Task: estimate the DFT (PBE) result for Ti2MoFe (P2/m).
Answer: unit-cell volume 58.23 Å³, number of atoms in the cell 4 and volume per atom 14.56 Å³

Task: estimate the optB88-vdW result for high quartz (SiO2).
Answer: unit cell volume (9 atoms) 126.1 Å³

Task: estimate the r2SCAN meta-GGA result for tetragonal GaB2N2P (No. 119).
Answer: conventional cell volume 115.7 Å³ and number of formula units Z 2

Task: estimate the DFT (PBEsol) result for rhombohedral MgS (No. 160).
Answer: unit cell volume (hexagonal axes, 30 atoms) 676.9 Å³ and volume per atom 22.56 Å³

Task: estimate the DFT (PBEsol) result for Al10AsP7Sb2 (Pm).
Answer: volume of the conventional unit cell (20 atoms) 352.0 Å³ and volume per atom 17.60 Å³

Q: What does r2SCAN meta-GGA give for Al4Sb3Te (I-42m)?
A: The cell volume is 479.0 Å³ and the number of atoms in the cell is 16.

Task: estimate the DFT (PBEsol) result for hexagonal InAlSn4O2 (No. 187).
Answer: unit cell volume 169.6 Å³ and number of formula units Z 1

Q: What does r²SCAN+D4 give for PrNi5 (P6/mmm)?
A: The cell volume (Z = 1) is 82.38 Å³ and the volume per atom is 13.73 Å³.

Q: What does DFT (PBE) give for Li (Fm-3m)?
A: The cell volume is 80.75 Å³, the number of atoms in the cell is 4 and the volume per atom is 20.19 Å³.

Task: estimate the DFT (PBEsol) result for cubic ZnCu3O4 (No. 223).
Answer: cell volume 159.3 Å³, number of atoms in the cell 16 and volume per atom 9.954 Å³

Q: What does PET-OMat-S (machine-learned potential) give for trigonal Na2Ta2Se3S (No. 156)?
A: The volume of the unit cell is 159.6 Å³ and the number of formula units Z is 1.

Q: What does HSEsol give for orthorhombic Au2GeSSe2 (No. 44)?
A: The unit cell volume (Z = 2) is 278.1 Å³.

Task: estimate the r2SCAN meta-GGA result for inverse Heusler Fe2CoAl.
Answer: unit cell volume (Z = 4) 186.6 Å³

Task: estimate the PET-OMat-S (machine-learned potential) result for monoclinic SrHfO3 (No. 12).
Answer: cell volume V 307.4 Å³ and number of formula units Z 4

Q: What does PET-MAD-S 1.6+D3(BJ) (machine-learned potential) give for rhombohedral COTe (No. 160)?
A: The conventional cell volume (hexagonal axes, Z = 3) is 251.0 Å³.

Task: estimate the PET-MAD-S 1.6 (machine-learned potential) result for triclinic Ge2Sb2Te5 (No. 1).
Answer: unit-cell volume 287.9 Å³, number of formula units Z 1 and volume per atom 31.98 Å³

Q: What does r²SCAN+rVV10 give for Cs3HI2 (Amm2)?
A: The volume of the conventional unit cell (Z = 2) is 510.7 Å³.

Task: estimate the MACE-MPA-0 (machine-learned potential) result for orthorhombic MnNi3Te2Se2 (No. 35).
Answer: unit-cell volume (16 atoms) 337.2 Å³

Q: What does PET-OMat-S (machine-learned potential) give for rhombohedral NaZrS2 (No. 166)?
A: The unit cell volume (hexagonal axes, 12 atoms) is 240.9 Å³ and the volume per atom is 20.07 Å³.

Q: What does r²SCAN+rVV10 give for rock-salt AgCl (Fm-3m)?
A: The conventional cell volume (Z = 4) is 166.4 Å³ and the volume per atom is 20.80 Å³.

Q: What does r2SCAN meta-GGA give for RuCuAl2 (P4/mmm)?
A: The unit cell volume is 52.12 Å³ and the number of atoms in the cell is 4.

Q: What does PET-OMAD-S (machine-learned potential) give for tetragonal MgCdPt2In2 (No. 115)?
A: The unit cell volume is 126.9 Å³ and the number of formula units Z is 1.

Task: estimate the r2SCAN meta-GGA result for orthorhombic Sr3GaAlSi2 (No. 44).
Answer: cell volume 383.9 Å³ and number of atoms in the cell 14

Task: estimate the r²SCAN+rVV10 result for monoclinic Bi2MnSe4 (No. 12).
Answer: unit-cell volume (Z = 4) 739.2 Å³